Calculated properties

orthorhombic Mg₃ZnO₄ [Pmm2, No. 25], -1.5% biaxial strain in the (001) plane; Hartree-Fock; calculated smallest direct gap: 13.16 eV
In4GaPAs4 [R3m], +4.5% biaxial strain in the (0001) plane; HISS; calculated smallest direct gap: 0.518 eV; energy relative to the unstrained cell: 45.51 meV/atom; mean in-plane stress, positive in tension: 5.718 GPa
rhombohedral MgZn₄S₃Te₂ [R3m, No. 160]; LDA; calculated smallest direct gap: 0.286 eV
GeSi5 [C222], +1.5% biaxial strain in the (001) plane; LDA; calculated smallest direct gap: 0.349 eV